{"compound": "rhombohedral Sn4Cu2Bi", "space_group": "R-3m, No. 166", "method": "r²SCAN+SOC", "cell volume (hexagonal axes) [Å³]": 507.4, "number of formula units Z": 3}
{"compound": "tetragonal Pt7Co9Lu2", "space_group": "I4/mmm, No. 139", "method": "PBEsol", "cell volume (Z = 4) [Å³]": 965.5, "volume per atom [Å³]": 13.41}
{"compound": "trigonal BiScH2ClI3", "space_group": "P3m1, No. 156", "method": "rVV10", "cell volume [Å³]": 393.9, "number of formula units Z": 2}
{"compound": "trigonal NbMnP2", "space_group": "P-3m1, No. 164", "method": "PBE", "cell volume (4 atoms) [Å³]": 57.84}
{"compound": "monoclinic CrPbO4", "space_group": "P2_1/c, No. 14", "method": "vdW-DF2", "cell volume [Å³]": 385.2, "number of atoms in the cell": 24}
{"compound": "Ag5S3", "space_group": "P21", "method": "r²SCAN+rVV10", "cell volume [Å³]": 1277, "number of atoms in the cell": 64}
{"compound": "trigonal Hg5MgS2Te4", "space_group": "P3m1, No. 156", "method": "r2SCAN", "cell volume (12 atoms) [Å³]": 383.7, "volume per atom [Å³]": 31.97}
{"compound": "In3Cu5O4", "space_group": "Cm", "method": "rev-vdW-DF2", "cell volume [Å³]": 387.1, "number of atoms in the cell": 24}
{"compound": "rhombohedral AuPt3B", "space_group": "R-3m, No. 166", "method": "r2SCAN", "cell volume (hexagonal axes) [Å³]": 436.5, "number of formula units Z": 6}
{"compound": "rhombohedral Mo2Cs3F9", "space_group": "R3m, No. 160", "method": "r2SCAN", "cell volume (hexagonal axes, 42 atoms) [Å³]": 814.4}
{"compound": "LiYPt2As2", "space_group": "P63/mmc", "method": "r2SCAN", "cell volume (Z = 2) [Å³]": 209.5}
{"compound": "tetragonal CdLaZn4", "space_group": "P4/mmm, No. 123", "method": "OFR2", "cell volume (Z = 1) [Å³]": 111.3}
{"compound": "orthorhombic Mg4La3Si4", "space_group": "Immm, No. 71", "method": "r2SCAN", "cell volume (Z = 2) [Å³]": 518.5}
{"compound": "LaMg2Ni", "space_group": "Cmcm", "method": "r2SCAN", "cell volume [Å³]": 357.0, "number of formula units Z": 4}
{"compound": "TcSi15N32", "space_group": "R-3", "method": "PBE0", "cell volume (hexagonal axes, 144 atoms) [Å³]": 1061, "volume per atom [Å³]": 7.370}
{"compound": "hexagonal GeSe", "space_group": "P6_3mc, No. 186", "method": "rev-vdW-DF2", "cell volume (Z = 2) [Å³]": 113.8}
{"compound": "GeSiO4", "space_group": "P21/c", "method": "SevenNet-0 (machine-learned potential)", "cell volume (12 atoms) [Å³]": 106.0, "volume per atom [Å³]": 8.837}
{"compound": "trigonal BiLi2RbCs3As", "space_group": "P3m1, No. 156", "method": "MACE-MPA-0 (machine-learned potential)", "cell volume (Z = 1) [Å³]": 340.5}
{"compound": "Mg3S2Se", "space_group": "R3m", "method": "r2SCAN", "cell volume (hexagonal axes) [Å³]": 429.3, "number of formula units Z": 3}
{"compound": "tetragonal Mn3ScSi", "space_group": "P4/nmm, No. 129", "method": "r2SCAN", "cell volume (Z = 2) [Å³]": 157.5, "volume per atom [Å³]": 15.75}
{"compound": "monoclinic NbTiHfTe6", "space_group": "Cm, No. 8", "method": "r²SCAN+D3(BJ)", "cell volume [Å³]": 519.9, "number of atoms in the cell": 18, "volume per atom [Å³]": 28.88}
{"compound": "orthorhombic Mn3MgSeTe3", "space_group": "Amm2, No. 38", "method": "PBEsol", "remark": "not the ground state", "cell volume [Å³]": 472.9, "number of atoms in the cell": 16}
{"compound": "rhombohedral FeBiO3", "space_group": "R3c, No. 161", "method": "PET-OMat-S (machine-learned potential)", "remark": "not the ground state", "cell volume (hexagonal axes) [Å³]": 387.9, "number of atoms in the cell": 30}
{"compound": "Sc3Mo2Si3", "space_group": "P63/mcm", "method": "r2SCAN", "cell volume (16 atoms) [Å³]": 269.1, "volume per atom [Å³]": 16.82}
{"compound": "C1b SnMnAu", "method": "PBE", "cell volume [Å³]": 258.6, "number of atoms in the cell": 12}
{"compound": "MgCu2-type Fe2Zr", "method": "MACE-MPA-0 (machine-learned potential)", "cell volume [Å³]": 353.0, "number of atoms in the cell": 24}
{"compound": "K2Cd2PbAs", "space_group": "P4mm", "method": "r2SCAN", "cell volume [Å³]": 181.6, "number of atoms in the cell": 6, "volume per atom [Å³]": 30.27}
{"compound": "Sn3P4", "space_group": "P-43m", "method": "LDA", "cell volume [Å³]": 165.1, "number of atoms in the cell": 7, "volume per atom [Å³]": 23.58}
{"compound": "orthorhombic ordered MoTe0.5Se1.5", "space_group": "Pbcm, No. 57", "method": "r²SCAN+rVV10", "cell volume (24 atoms) [Å³]": 528.0}
{"compound": "tetragonal SrPdAuAsBi", "space_group": "P4/nmm, No. 129", "method": "SevenNet-0 (machine-learned potential)", "cell volume (10 atoms) [Å³]": 250.5}
{"compound": "trigonal Bi2O3", "space_group": "P-3m1, No. 164", "method": "r2SCAN", "cell volume (5 atoms) [Å³]": 76.61}
{"compound": "Mn2CSb", "space_group": "P63/mmc", "method": "r2SCAN", "cell volume [Å³]": 109.9, "number of atoms in the cell": 8}